{"formula": "Hf3Zr3IrBi2", "sg": "P-62m", "xc": "DFT-r2SCAN", "DOS at the Fermi level (SOC included) [per eV per atom]": 0.59}
{"formula": "orthorhombic AmMnSe3", "sg": "Cmcm", "xc": "DFT-r2SCAN", "DOS at the Fermi level (SOC included) [per eV per atom]": 0.84}
{"formula": "tetragonal Ir6NiCr", "sg": "P4/mmm", "xc": "DFT-r2SCAN", "DOS at the Fermi level (SOC included) [per eV per atom]": 0.83, "atomisation energy per atom including spin-orbit effects [eV/atom]": 5.90}
{"formula": "Sr2Pt2Ga3Sn", "sg": "Cm", "xc": "DFT-r2SCAN", "DOS at the Fermi level (SOC included) [per eV per atom]": 0.41}
{"formula": "orthorhombic Tm5Sb3", "sg": "Pnma", "xc": "r²SCAN+rVV10", "DOS at the Fermi level (SOC included) [per eV per atom]": 0.63}
{"formula": "orthorhombic Ir3CoFe2", "sg": "Cmmm", "xc": "DFT-r2SCAN", "DOS at the Fermi level (SOC included) [per eV per atom]": 0.43, "atomisation energy per atom including spin-orbit effects [eV/atom]": 5.56}
{"formula": "monoclinic NbHfMg2N4", "sg": "P2/m", "xc": "DFT-r2SCAN", "DOS at the Fermi level (SOC included) [per eV per atom]": 0.22, "atomisation energy per atom including spin-orbit effects [eV/atom]": 5.79}
{"formula": "tetragonal AlAuAg", "sg": "I4mm", "xc": "DFT-r2SCAN", "DOS at the Fermi level (SOC included) [per eV per atom]": 0.24}
{"formula": "orthorhombic Pt2Hf", "sg": "Cmcm", "xc": "DFT-r2SCAN", "DOS at the Fermi level (SOC included) [per eV per atom]": 0.58, "atomisation energy per atom including spin-orbit effects [eV/atom]": 6.53}
{"formula": "Mg2PtCu", "sg": "Fm-3m", "xc": "DFT-r2SCAN", "DOS at the Fermi level (SOC included) [per eV per atom]": 0.31, "atomisation energy per atom including spin-orbit effects [eV/atom]": 3.62}
{"formula": "monoclinic Al11IrLa", "sg": "C2/m", "xc": "DFT-r2SCAN", "DOS at the Fermi level (SOC included) [per eV per atom]": 0.37, "atomisation energy per atom including spin-orbit effects [eV/atom]": 4.17}
{"formula": "A15 Nb3Pt", "sg": "Pm-3n", "xc": "DFT-r2SCAN", "DOS at the Fermi level (SOC included) [per eV per atom]": 1.27, "atomisation energy per atom including spin-orbit effects [eV/atom]": 6.52}
{"formula": "orthorhombic VCrFrF6", "sg": "Imma", "xc": "r²SCAN+U", "DOS at the Fermi level (SOC included) [per eV per atom]": 0.16}
{"formula": "NaSrTlSn", "sg": "F-43m", "xc": "DFT-r2SCAN", "DOS at the Fermi level (SOC included) [per eV per atom]": 0.007}
{"formula": "Pt5Ag7", "sg": "Pm", "xc": "DFT-r2SCAN", "DOS at the Fermi level (SOC included) [per eV per atom]": 0.42}
{"formula": "Pd6Ag5Au", "sg": "C2/m", "xc": "DFT-r2SCAN", "DOS at the Fermi level (SOC included) [per eV per atom]": 0.50}
{"formula": "monoclinic IrTi4Zr", "sg": "C2/m", "xc": "DFT-r2SCAN", "DOS at the Fermi level (SOC included) [per eV per atom]": 0.89, "atomisation energy per atom including spin-orbit effects [eV/atom]": 5.48}
{"formula": "CeU3Np2S6", "sg": "C2/m", "xc": "DFT-r2SCAN", "DOS at the Fermi level (SOC included) [per eV per atom]": 0.87}
{"formula": "orthorhombic Fe2U3Si7", "sg": "Cmmm", "xc": "DFT-r2SCAN", "DOS at the Fermi level (SOC included) [per eV per atom]": 0.68}
{"formula": "cubic InTaNi2", "sg": "Fm-3m", "xc": "DFT-r2SCAN", "DOS at the Fermi level (SOC included) [per eV per atom]": 0.51}
{"formula": "hexagonal TlPdY", "sg": "P-62m", "xc": "DFT-r2SCAN", "DOS at the Fermi level (SOC included) [per eV per atom]": 0.67}
{"formula": "monoclinic NpCu2I6", "sg": "C2/m", "xc": "r²SCAN+rVV10", "DOS at the Fermi level (SOC included) [per eV per atom]": 0.67}
{"formula": "monoclinic Pt2Ni3Si2", "sg": "C2/m", "xc": "DFT-r2SCAN", "DOS at the Fermi level (SOC included) [per eV per atom]": 0.44, "atomisation energy per atom including spin-orbit effects [eV/atom]": 5.26}
{"formula": "TiTaZn", "sg": "Cmme", "xc": "DFT-r2SCAN", "DOS at the Fermi level (SOC included) [per eV per atom]": 0.87, "atomisation energy per atom including spin-orbit effects [eV/atom]": 4.60}